DFT results

formula	symmetry	functional	result
RbAl(SO4)2	P-3m1	r2SCAN shifted to the HSE06 gap	no(589 nm) 1.53; c-axis refractive index at 589 nm 1.54
NdNaSeS	R3m	r2SCAN+rVV10 shifted to the HSE06 gap	no(589 nm) 2.53; c-axis refractive index at 589 nm 2.36
potassium lanthanum tin sulfide (K2La2SnS6)	C2/m	r2SCAN+rVV10 shifted to the HSE06 gap	refractive index n for 589 nm light polarised normal to (001) 2.19; refractive index along the a axis at 589 nm 2.47; RI at 589 nm (along b) 2.47
thallium indium vanadium fluoride (Tl2InVF6)	P-1	r2SCAN+U shifted to the HSE06 gap	refractive index at 589 nm at 52° to the c axis 1.85; refractive index n at 58° from [100] (λ = 589 nm) 1.91; refractive index n at 36° from [010] (λ = 589 nm) 1.92
Cs3Tl3CuBr8	C2/m	r2SCAN+rVV10 shifted to the HSE06 gap	589 nm index of refraction with vibration direction approximately normal to (100) 1.81; refractive index at 589 nm at 4° to the c axis 1.95; RI at 589 nm (along b) 1.95
C13H16F3NO	P-1	r2SCAN+rVV10 shifted to the HSE06 gap	refractive index n at 45° from [100] (λ = 589 nm) 1.52; refractive index n for 589 nm light polarised in a different direction, also at 45° to [100] 1.69; refractive index at 589 nm at 34° to the c axis 1.74
ScOF	P2_1/c	r2SCAN shifted to the HSE06 gap	refractive index n at 27° from [100] (λ = 589 nm) 1.75; RI at 589 nm (along b) 1.81; refractive index at 589 nm at 25° to the c axis 1.83
cesium silver cerium bromide (CsAg2CeBr6)	R3	r2SCAN+U shifted to the HSE06 gap	no(589 nm) 1.92; c-axis refractive index at 589 nm 1.93
barium uranium zirconium sulfide (Ba3UZrS6)	R-3c	r2SCAN+rVV10 shifted to the HSE06 gap	no(589 nm) 2.31; c-axis refractive index at 589 nm 1.58
Ca2PoI2	P-3m1	r2SCAN shifted to the HSE06 gap + SOC	no(589 nm) 2.38; c-axis refractive index at 589 nm 2.30
sodium lanthanum uranium selenide (NaLa2USe6)	R3	r2SCAN+rVV10 shifted to the HSE06 gap	no(589 nm) 2.73; c-axis refractive index at 589 nm 2.72
thallium gallium chloride (TlGa3Cl8)	C2/m	r2SCAN+rVV10 shifted to the HSE06 gap	RI at 589 nm (along b) 1.82; refractive index n at 3° from [100] (λ = 589 nm) 1.83; index of refraction at 589 nm almost perpendicular to the ab-plane 1.86
CuMg30TiO32	P4/mmm	r2SCAN+U shifted to the HSE06 gap	no(589 nm) 1.70; c-axis refractive index at 589 nm 1.74
potassium thallium indium bromide (K3Tl4InBr8)	R-3m	r2SCAN shifted to the HSE06 gap + SOC	no(589 nm) 2.16; c-axis refractive index at 589 nm 2.17
TlYP2Se6	P21	r2SCAN+rVV10 shifted to the HSE06 gap	RI at 589 nm (along b) 3.04; refractive index n at 15° from [100] (λ = 589 nm) 3.04; refractive index at 589 nm at 16° to the c axis 3.13
rubidium zirconium titanium sulfide (Rb2ZrTiS5)	Cmc2_1	r2SCAN+rVV10 shifted to the HSE06 gap	refractive index along the a axis at 589 nm 2.47; RI at 589 nm (along b) 2.51; c-axis refractive index at 589 nm 2.33
Li4O4C	Cm	r2SCAN shifted to the HSE06 gap	refractive index at 589 nm at 29° to the c axis 1.47; RI at 589 nm (along b) 1.60; refractive index n at 21° from [100] (λ = 589 nm) 1.61
NiZn2AsO6	C2/c	r2SCAN+U shifted to the HSE06 gap	refractive index n at 36° from [100] (λ = 589 nm) 2.03; refractive index at 589 nm at 31° to the c axis 2.34; RI at 589 nm (along b) 2.47
Cd3(TeO3)2Cl2	C2/m	r2SCAN+rVV10 shifted to the HSE06 gap	RI at 589 nm (along b) 1.96; index of refraction at 589 nm almost perpendicular to the ab-plane 1.97; refractive index n at 3° from [100] (λ = 589 nm) 2.07
BiCmV2O8	I-4m2	r2SCAN shifted to the HSE06 gap	no(589 nm) 2.13; c-axis refractive index at 589 nm 2.33
lithium thallium lead chloride (LiTlPb2Cl6)	R3	r2SCAN+rVV10 shifted to the HSE06 gap	no(589 nm) 2.07; c-axis refractive index at 589 nm 2.05
cesium rubidium hafnium oxide (CsRbHfO3)	C2/c	r2SCAN shifted to the HSE06 gap	refractive index along the a axis at 589 nm 1.75; refractive index n for 589 nm light polarised normal to (001) 1.80; RI at 589 nm (along b) 1.81
Cu3RhF9	Cc	r2SCAN shifted to the HSE06 gap	RI at 589 nm (along b) 1.69; refractive index n at 21° from [100] (λ = 589 nm) 1.77; refractive index at 589 nm at 59° to the c axis 1.82
TlHSeO4	P2_1/m	r2SCAN shifted to the HSE06 gap	RI at 589 nm (along b) 1.81; refractive index n at 48° from [100] (λ = 589 nm) 1.83; refractive index at 589 nm at 38° to the c axis 1.92
zirconium vanadium oxide (Zr11VO24)	P1	r2SCAN+U shifted to the HSE06 gap	refractive index at 589 nm at 46° to the c axis 2.09; refractive index n at 43° from [100] (λ = 589 nm) 2.15; refractive index n at 28° from [010] (λ = 589 nm) 2.16
Cs3NaHg2F8	P-3m1	r2SCAN shifted to the HSE06 gap	no(589 nm) 1.55; c-axis refractive index at 589 nm 1.61
NpCsBS4	P2_1/m	r2SCAN shifted to the HSE06 gap	RI at 589 nm (along b) 2.35; refractive index at 589 nm at 38° to the c axis 2.46; refractive index n at 22° from [100] (λ = 589 nm) 2.86
Ba2P2Se6	P2_1/c	r2SCAN+rVV10 shifted to the HSE06 gap	RI at 589 nm (along b) 2.51; refractive index n at 50° from [100] (λ = 589 nm) 2.59; refractive index at 589 nm at 16° to the c axis 2.66
Cs3MnZr7Cl20	R-3c	r2SCAN+rVV10 shifted to the HSE06 gap	no(589 nm) 2.27; c-axis refractive index at 589 nm 2.28
silver lead titanium fluoride (Ag2PbTiF8)	P2/m	r2SCAN shifted to the HSE06 gap	refractive index n at 39° from [100] (λ = 589 nm) 1.73; RI at 589 nm (along b) 1.77; refractive index at 589 nm at 45° to the c axis 1.81
C8H20BNaO4	P2_12_12	r2SCAN+rVV10 shifted to the HSE06 gap	refractive index along the a axis at 589 nm 1.48; RI at 589 nm (along b) 1.48; c-axis refractive index at 589 nm 1.47
SnGaO2F	P4mm	r2SCAN shifted to the HSE06 gap	no(589 nm) 2.10; c-axis refractive index at 589 nm 2.01